* cubic ZrTiFe4 in #216: PBEsol (remark: doubtful) bulk elastic modulus 173 GPa
* Ta2Rh2InSb in I-42d: r2SCAN bulk elastic modulus 178 GPa